In the lab, KTcO4 (I41/a) shows a formation enthalpy of -1035.1 kJ/mol (298 K).
Task: estimate the the RPA on formation and cohesion (on r²SCAN's orbitals) result for scheelite-type potassium tetraoxotechnetate(VII).
Answer: formation energy in the random phase approximation -1.71 eV/atom

Task: estimate the the RPA on formation and cohesion (on r²SCAN's orbitals) result for tetragonal RbCu₄Se₃ (#123).
Answer: formation energy in the random phase approximation -0.49 eV/atom

Task: estimate the the RPA on formation and cohesion (on r²SCAN's orbitals) result for tetragonal W₂FeB₂ (#127).
Answer: formation energy in the random phase approximation -0.34 eV/atom and atomisation energy per atom within the random phase approximation (RPA) 6.79 eV/atom